DFT results

Rb3Pr3P4S16 (P-1) | r2SCAN+rVV10 (remark: 4f levels left out) | band gap pressure coefficient -41.4 meV/GPa | computed slope of Eg versus the natural logarithm of volume 0.81 eV | computed change in the smallest direct energy gap per unit volumetric strain 0.83 eV | incompressibility K 19.5 GPa
Mg2Be3(PO4)3(OH)·6H2O (P63) | r²SCAN | band gap pressure coefficient 117 meV/GPa | computed slope of Eg versus the natural logarithm of volume -7.12 eV | computed change in the smallest direct energy gap per unit volumetric strain -7.12 eV | incompressibility K 61.0 GPa
C₁₄H₉O₁₀S₂Yb (P-1) | r2SCAN+rVV10 | band gap pressure coefficient 32.6 meV/GPa | computed slope of Eg versus the natural logarithm of volume -0.58 eV | computed change in the smallest direct energy gap per unit volumetric strain -0.57 eV | incompressibility K 17.8 GPa
K₃NbOHF₇ (C2/c) | r²SCAN | band gap pressure coefficient -12.4 meV/GPa | computed slope of Eg versus the natural logarithm of volume 0.32 eV | computed change in the smallest direct energy gap per unit volumetric strain 0.30 eV | incompressibility K 26.2 GPa
PbFCl-type LaSeF | r²SCAN | band gap pressure coefficient -21.8 meV/GPa | computed slope of Eg versus the natural logarithm of volume 1.91 eV | computed change in the smallest direct energy gap per unit volumetric strain 1.91 eV | incompressibility K 87.7 GPa
Rb₃BAs₂ (C2/c) | r2SCAN+rVV10 | band gap pressure coefficient 164 meV/GPa | computed slope of Eg versus the natural logarithm of volume -2.98 eV | computed change in the smallest direct energy gap per unit volumetric strain -0.19 eV | incompressibility K 18.2 GPa
C2H10Cl2N2 (P21/c) | r2SCAN+rVV10 | band gap pressure coefficient 62.2 meV/GPa | computed slope of Eg versus the natural logarithm of volume -1.28 eV | computed change in the smallest direct energy gap per unit volumetric strain -2.37 eV | incompressibility K 20.6 GPa
Ba2ZnBiAs (P21/m) | r2SCAN+rVV10 | band gap pressure coefficient -57.5 meV/GPa | computed slope of Eg versus the natural logarithm of volume 1.67 eV | computed change in the smallest direct energy gap per unit volumetric strain 1.67 eV | incompressibility K 29.0 GPa
MgCoP2O7 (C2) | r2SCAN+U | band gap pressure coefficient -2.4 meV/GPa | computed slope of Eg versus the natural logarithm of volume 0.32 eV | computed change in the smallest direct energy gap per unit volumetric strain 0.19 eV | d(log moment)/d(log volume) 0.00 | incompressibility K 131 GPa
V₂Y₅O₁₂ (C2/m) | r2SCAN+U | band gap pressure coefficient 9.4 meV/GPa | computed slope of Eg versus the natural logarithm of volume -1.60 eV | computed change in the smallest direct energy gap per unit volumetric strain -2.41 eV | d(log moment)/d(log volume) 0.59 | incompressibility K 170 GPa
BaSn2Te3 (P-3m1) | r2SCAN+rVV10 | band gap pressure coefficient -40.0 meV/GPa | computed slope of Eg versus the natural logarithm of volume 1.62 eV | computed change in the smallest direct energy gap per unit volumetric strain 1.62 eV | incompressibility K 40.4 GPa
ReGd₂O₅ (P4/n) | r²SCAN | band gap pressure coefficient -2.2 meV/GPa | computed slope of Eg versus the natural logarithm of volume 0.31 eV | computed change in the smallest direct energy gap per unit volumetric strain 0.31 eV | d(log moment)/d(log volume) 0.02 | incompressibility K 142 GPa
Zn₂P₂O₇ (P-1) | r²SCAN | band gap pressure coefficient 17.5 meV/GPa | computed slope of Eg versus the natural logarithm of volume -1.09 eV | computed change in the smallest direct energy gap per unit volumetric strain -3.32 eV | incompressibility K 62.3 GPa
AuF₂ (Immm) | r2SCAN+rVV10 | band gap pressure coefficient 3.7 meV/GPa | computed slope of Eg versus the natural logarithm of volume -0.12 eV | computed change in the smallest direct energy gap per unit volumetric strain -0.08 eV | d(log moment)/d(log volume) -0.19 | incompressibility K 31.2 GPa
CrMnCoO₄ (Imma) | r2SCAN+U | band gap pressure coefficient -3.3 meV/GPa | computed slope of Eg versus the natural logarithm of volume 0.63 eV | computed change in the smallest direct energy gap per unit volumetric strain 0.21 eV | d(log moment)/d(log volume) 0.55 | incompressibility K 191 GPa
Na₃BP₂ (P2₁/c) | r²SCAN | band gap pressure coefficient -11.7 meV/GPa | computed slope of Eg versus the natural logarithm of volume 0.30 eV | computed change in the smallest direct energy gap per unit volumetric strain 0.27 eV | incompressibility K 26.1 GPa
Rh₂VScSb₂ (Pmn2₁) | r²SCAN | band gap pressure coefficient -1.8 meV/GPa | computed slope of Eg versus the natural logarithm of volume 0.25 eV | computed change in the smallest direct energy gap per unit volumetric strain -0.14 eV | incompressibility K 141 GPa
PtTl₂Cs₂O₆ (C2/m) | r²SCAN | band gap pressure coefficient 40.7 meV/GPa | computed slope of Eg versus the natural logarithm of volume -2.78 eV | computed change in the smallest direct energy gap per unit volumetric strain -2.54 eV | incompressibility K 68.3 GPa
Na₃BN₂ (P2₁/c) | r²SCAN | band gap pressure coefficient 78.8 meV/GPa | computed slope of Eg versus the natural logarithm of volume -4.01 eV | computed change in the smallest direct energy gap per unit volumetric strain -4.04 eV | incompressibility K 50.9 GPa
Zn₂Cu₃Ca₄P₅ (P6₃/mmc) | r²SCAN | band gap pressure coefficient -2.7 meV/GPa | computed slope of Eg versus the natural logarithm of volume 0.21 eV | computed change in the smallest direct energy gap per unit volumetric strain -0.98 eV | incompressibility K 76.4 GPa
alpha-ZrBa₂F₈ | r²SCAN | band gap pressure coefficient 29.1 meV/GPa | computed slope of Eg versus the natural logarithm of volume -1.53 eV | computed change in the smallest direct energy gap per unit volumetric strain -1.51 eV | incompressibility K 52.4 GPa
alpha-CdCs₂I₄ | r2SCAN+rVV10 | band gap pressure coefficient -156 meV/GPa | computed slope of Eg versus the natural logarithm of volume 1.60 eV | computed change in the smallest direct energy gap per unit volumetric strain 1.60 eV | incompressibility K 10.3 GPa
SnLa₂CaO₆ (R-3) | r²SCAN | band gap pressure coefficient 62.4 meV/GPa | computed slope of Eg versus the natural logarithm of volume -6.82 eV | incompressibility K 109 GPa
Y2MoO6 (P42/mnm) | r²SCAN | band gap pressure coefficient 15.6 meV/GPa | computed slope of Eg versus the natural logarithm of volume -2.65 eV | computed change in the smallest direct energy gap per unit volumetric strain -2.65 eV | incompressibility K 170 GPa